Computed values

Formula, Symmetry, Case, Method, Remark, Result, observed
RbMnInI4, P21/m, -, r2SCAN+U+rVV10, -, mean Bader charge (Rb) 0.83 e; mean Bader charge (Mn) 1.13 e; mean Bader charge (In) 0.69 e; mean Bader charge (I) -0.66 e, -
TaNb3S8, R-3m, -, r2SCAN+rVV10, -, elastic constant (C11) 162 GPa; elastic constant (C12) 40.6 GPa; elastic constant (C13) 10.5 GPa; elastic constant (C33) 49.5 GPa; elastic constant (C44) 7.7 GPa; elastic constant (C14) 0.1 GPa, -
CoMn5O4, P4mm, -, r²SCAN, the magnetic order is undecided, largest atomic moment 4.04 μB; magnetisation 0.55 T; size of the spin polarisation at Fermi level 4 %; lead of parallel spins over the best other order -57 meV per magnetic atom, -
MnTi(PO4)2, P21/m, -, r2SCAN+U, -, net magnetic moment 0.00 μB/atom, -
CaMg₂N₂, "P-3m1, No. 164", Al dopant on a Mg site (AlMg), r2SCAN with HSE06 band edges, -, transition level above valence band (+1/0) 3.24 eV; transition level below conduction band (+1/0) 0.02 eV, -
Mg12In6Al, R-3, -, r²SCAN, -, volume 23.5 Å³/atom, -
(010) double perovskite Nd₂CoMnO₆ surface, -, "outermost layer O, subsurface O and Nd, from the bulk band edges", r2SCAN+U, 4f levels left out, surface ionization energy 5.95 eV, -
wurtzite MgSe, "P6₃mc, No. 186", -, HSE06, -, electronic permittivity 4.25; refractive index 2.06; birefringence 0.024; reflectance below the gap 0.120; electronic polarisability 6.46 Å³ per formula unit, "MgSe (phase not stated): refractive index = 2.48 (at 589 nm); MgSe (rock-salt, Fm-3m): electronic permittivity = 5.95"
K₂PbThS₄, "P2/m, No. 10", -, r2SCAN+rVV10, -, hole mass (at 9° from the normal to the bc plane) 0.40 m_e; hole mass (along b) 1.1 m_e; hole mass (at 9° from c) 2.5 m_e, -
AgCuCdSnSeS₃, "P1, No. 1", "biaxial ε∥ = -1.5%, (010) plane", r2SCAN+D3(BJ)-ATM, -, volume 23.0 Å³/atom, -
La₈Co₂In, "C2/m, No. 12", -, r²SCAN, -, net magnetic moment 0.00 μB/atom, -
C₁₁H₁₀N₄O₃, "P-1, No. 2", -, r2SCAN+rVV10, -, volume 9.2 Å³/atom, -